{"compound": "Ba₃Sr₄O₇", "space_group": "Immm", "method": "HSE", "computed E_g^dir [eV]": 3.87, "computed band gap including spin-orbit coupling [eV]": 3.80}
{"compound": "MgGa2SiN4", "space_group": "I-42m", "method": "Boltzmann equation in r2SCAN", "coherence fraction κ_C/(κ_P + κ_C) at 300 K from r2SCAN BTE calculations [%]": 0.16, "lattice thermal conductivity anisotropy ratio κ_max/κ_min at 300 K (BTE, r2SCAN)": 1.10, "lowest principal lattice thermal conductivity at 300 K from the phonon Boltzmann equation with r2SCAN force constants [W m⁻¹ K⁻¹]": 80.96, "r2SCAN BTE mode-averaged phonon linewidth normalized by frequency at 300 K [%]": 0.37, "κ_l,avg at T = 300 K (r²SCAN) [W m⁻¹ K⁻¹]": 86.3}
{"compound": "CBTS", "space_group": "P3₁21", "method": "HSE06 + SOC", "intrinsic Seebeck coefficient at 900 K with DOS scattering [μV K⁻¹]": -889}
{"compound": "LiAgC2", "space_group": "P-6m2", "system": "+3% biaxial strain in the (0001) plane", "method": "HSE", "computed energy band gap [eV]": 2.68}
{"compound": "CuAu-ordered CuInS2", "space_group": "P-4m2", "method": "r²SCAN", "electron-phonon contribution to the band gap temperature coefficient at 300 K (fixed lattice) [meV/K]": -0.04, "band gap ZPR at fixed lattice parameters [meV]": -35, "constant-volume vibrational band-gap renormalisation at 300 K [meV]": -34}
{"compound": "Mg₄CuGa", "space_group": "C2/c", "method": "r²SCAN", "Cu-3d N(E_F) per eV per Cu atom": 0.061, "Ga-4s N(E_F) per eV per Ga atom": 0.071, "Ga-4p N(E_F) per eV per Ga atom": 0.56}
{"compound": "sapphire (alumina)", "system": "Mg_Al", "method": "r2SCAN with HSE06 band edges", "remark": "further charges may be stable", "emission linewidth at 300 K for electron capture by the 0 charge state [eV]": 0.81}
{"compound": "RuIrGaAl", "space_group": "Pmmm", "method": "r²SCAN", "ω_p [eV]": 6.39, "√⟨v_F²⟩ [×10⁵ m/s]": 8.86, "ρ_0λ product [×10⁻¹⁶ Ω m²]": 11.2, "lowest Drude plasma frequency [eV]": 6.38, "highest plasma frequency ω_p in any direction [eV]": 6.43, "ρλ product along the best axis [×10⁻¹⁶ Ω m²]": 10.7}
{"compound": "K₂AgAuS₂", "space_group": "P6̄m2", "method": "MGGAC", "remark": "doubtful: the gap is so narrow that the bands may be crossed or inverted", "computed energy band gap [eV]": 0.12}
{"compound": "Ti₂AuO", "space_group": "Cmcm", "method": "r²SCAN", "main component V_zz of the EFG tensor at O [×10²¹ V/m²]": 1.05, "asymmetry parameter of the electric field gradient at O": 0.10, "modulus of the oxygen nuclear quadrupole coupling e²Qq/h [MHz]": 0.648, "highest O NQR frequency [MHz]": 0.194}
{"compound": "CsNiMnCl6", "space_group": "C2", "method": "HSE", "computed energy band gap [eV]": 1.81}
{"compound": "YAlO3", "space_group": "Pmc21", "method": "r²SCAN", "remark": "signs depend on the cell's orientation", "r33^ion [pm/V]": 2.44, "r23^ion [pm/V]": 1.50, "r13^ion [pm/V]": 1.12, "r51^ion [pm/V]": 0.70, "r42^ion [pm/V]": 0.36}
{"compound": "Hf₆AuGa", "space_group": "Pm3̄", "method": "r²SCAN", "elastic stiffness constant C11 [GPa]": 253, "elastic stiffness constant C12 [GPa]": 58.4, "elastic stiffness constant C44 [GPa]": 54.6}
{"compound": "orthorhombic perovskite PrRhO₃", "system": "at 300 K", "method": "r²SCAN", "κ_L along a in a single 100 nm grain [W m⁻¹ K⁻¹]": 5.4, "lattice contribution to the thermal conductivity along b within one grain of size 100 nm [W m⁻¹ K⁻¹]": 4.8, "c-axis lattice thermal conductivity of a single 100 nm grain [W m⁻¹ K⁻¹]": 4.8}
{"compound": "ZrTiNi6", "space_group": "Cmmm", "method": "r2SCAN+rVV10", "DOS within ~0.4 eV of E_F [states/eV per atom]": 0.864, "ΔH_mix relative to TiNi₃ (I4/mmm) and ZrNi₃ (I4/mmm) [meV atom⁻¹]": 15.28}
{"compound": "CaGa2As2O7", "space_group": "R32", "system": "electrons", "method": "HSE06 + SOC", "S (900 K, doping 1e+18 cm⁻³) [μV K⁻¹]": -741, "S (900 K, doping 1e+19 cm⁻³) [μV K⁻¹]": -543, "S (900 K, doping 1e+20 cm⁻³) [μV K⁻¹]": -344, "S (900 K, doping 1e+21 cm⁻³) [μV K⁻¹]": -144}